C9H14N3O10S3Sm (#2) was studied in r²SCAN+rVV10 (remark: 4f levels left out), where its energy above the convex hull equals 144 meV per atom and its crystal density equals 2.32 g/cm3. Within r2SCAN meta-GGA, ordered PdGa0.25Al0.75 (#146) is found to have an incompressibility of 163 GPa. Within r2SCAN meta-GGA, La2GaSbO7 (#74) (temperature: 300) is found to have a LTC in the direction of easiest heat flow at 300 K from the phonon Boltzmann equation at the r2SCAN level of 3.79 W/(m·K), a r2SCAN-BTE orientationally averaged lattice thermal conductivity at 300 K in the isotopically pure limit of 3.32 W/(m·K), a proportion of heat-carrying phonon scattering due to four-phonon interactions in an r2SCAN BTE calculation at 300 K of 10.0 %, a mean free path above which phonons carry half of the heat at 300 K (Boltzmann transport, r²SCAN) of 20.5 nm, a lattice thermal conductivity along the a axis at 300 K from the Boltzmann transport equation with r2SCAN of 3.79 W/(m·K) and a phonon thermal conductivity along b at 300 K from r²SCAN Boltzmann transport calculations of 3.15 W/(m·K). Within HSE06 hybrid DFT, the (20-1) surface of Sr2Co(BO3)2 (C2/m) (ending in O over B, from the bulk band edges) is found to have a surface EA of 2.42 eV. Within r²SCAN+rVV10, CH3KO4S (#14) is found to have a shear modulus of 11.5 GPa, a Young's modulus of 29.4 GPa, a transverse contraction ratio of 0.28, a crystal density of 2.21 g/cm3, a hydrostatic bulk modulus of 21.7 GPa and a universal anisotropy index A^U of 0.45. A Te substitutional on In (site 2 of 2) in InSb-IV (#63) (1 in 12) was studied in HSE03, where its DOS near EF (about ±0.4 eV) equals 0.362 states/eV per atom. Au7Ga3Sn (#12) was studied in r2SCAN meta-GGA, where its hyperbolic bandwidth equals 0.00 eV and its average interband ε₂ between 800 and 2500 nm equals 50. Within r²SCAN+rVV10, Li3Sr2YbBiSb2 (#38) is found to have an EFG tensor eigenvalue Vzz for Sr of 5.25 ×10²¹ V/m², an EFG asymmetry parameter η at the Sr site of 0.12, a Sr NQCC (absolute value) of 38.7 MHz, a highest nuclear quadrupole resonance frequency of strontium of 6.45 MHz, an EFG tensor eigenvalue Vzz for Bi of -4.31 ×10²¹ V/m² and an EFG asymmetry parameter η at the Bi site of 0.90. Within r²SCAN+U, La2NiO4 (P42/ncm) is found to have a shear modulus of 54 GPa and a Young's modulus of 143 GPa. NiPt9In2 (#123) was studied in r2SCAN meta-GGA, where its mean atomic volume equals 15.6 Å3/atom. Within r²SCAN+rVV10, La8P3NSe4 (#166) is found to have an average Bader volume of La of 22.6 Å3, an average Bader volume of P of 30.9 Å3, an average Bader volume of N of 20.4 Å3 and an average Bader volume of Se of 33.2 Å3. Y3RhSi2 (#62) was studied in r2SCAN meta-GGA, where its average Bader volume of Y equals 17.1 Å3, its average Bader volume of Rh equals 24.5 Å3 and its average Bader volume of Si equals 30.0 Å3.